(100) In$_{4}$AlP$_{3}$Sb$_{2}$ surface (I$\bar{4}$m2), slab thickness = 6.4 Å; r2SCAN; E$_{vac}$ − E$_{VBM}$ 4.8 eV
(001) Rb$_{4}$B$_{9}$S$_{9}$ surface (P$\bar{1}$), terminated by Rb over S, from the bulk band edges; HSE06; E$_{vac}$ − E$_{VBM}$ 4.7 eV
WMo$_{2}$Se$_{3}$Te$_{3}$, neutral antisite Se on the Te sublattice (next to 2 Mo and 1 W) in a sheet, 27 atoms/cell; HSE06 (remark: doubtful); E$_{vac}$ − E$_{VBM}$ 5.3 eV
(010) BaCuBiSe$_{3}$ surface (P2$_{1}$/m), slab thickness = 10.4 Å; r²SCAN+SOC; E$_{vac}$ − E$_{VBM}$ 4.2 eV
(110) MgHgTe$_{2}$ surface (I$\bar{4}$2d), slab thickness = 11.4 Å; LDA; E$_{vac}$ − E$_{VBM}$ 5.5 eV
(110) antifluorite Li$_{2}$O surface, slab thickness = 8.1 Å; HSE06; E$_{vac}$ − E$_{VBM}$ 5.8 eV
ScNbPt2Sn2 (Pmn21), (100) surface, 4.4 Å film; r2SCAN; E$_{vac}$ − E$_{VBM}$ 4.3 eV
(100) spinel CoRh$_{2}$S$_{4}$ surface, terminated by Co over 2 S, from the bulk band edges; r2SCAN; E$_{vac}$ − E$_{VBM}$ 5.6 eV
(100) CdZn$_{2}$Te$_{3}$ surface (Cmc2$_{1}$), slab thickness = 13.1 Å; GAM; E$_{vac}$ − E$_{VBM}$ 5.3 eV
(11$\bar{1}$) α-KGdW$_{2}$O$_{8}$ surface, terminated by O over K, from the bulk band edges; HSE06; E$_{vac}$ − E$_{VBM}$ 8.2 eV
(100) WMo$_{2}$O$_{6}$ surface (P4$_{2}$/mnm), terminated by O over 2 O, from the bulk band edges; HSE06; E$_{vac}$ − E$_{VBM}$ 6.4 eV
SnSe5 (C2/m), (001) surface, ending in Se over Se and Se, from the bulk band edges; r²SCAN+rVV10; E$_{vac}$ − E$_{VBM}$ 5.7 eV